Simulation summary

| Compound | Space group | Method | Result |
|---|---|---|---|
| C15 YIr₂ | Fd-3m | PET-MAD-S 1.6 (machine-learned potential) | conventional cell volume 430.6 Å³; number of atoms in the cell 24; volume per atom 17.94 Å³ |
| Ba₂Ag₂Pd₂Sb₃ (barium silver palladium antimonide) | I-4m2 | DFT-HSE06 | unit cell volume 494.1 Å³; number of atoms in the cell 18 |